Simulation summary

compound & symmetry & case & functional & result \\
\hline
ScHfNiIr$_5$ & #123 & - & DFT-r2SCAN & average volume per atom 15 A^3/atom \\
TiS2 & P-3m1 & sheet, 2 layers & PBE+D3(BJ) & cleavage energy 0.6 J/m2 \\
KTlI$_2$ & #166 & - & DFT-HSE06 & average volume per atom 45 A^3/atom \\
Zn$_2$P$_2$Se$_6$ (zinc phosphorus triselenide) & #12 & - & r2SCAN+rVV10 & conduction-band density of states effective mass 0.24 m₀; minimum directional electron effective mass 0.16 m₀; electron effective mass in the heaviest direction 0.60 m₀; energy of the next band above the CBM at the same k-point, relative to the CBM 0.98 eV; valence-band DOS effective mass 1.32 m₀; m$_h$* along the lightest direction 0.43 m₀ \\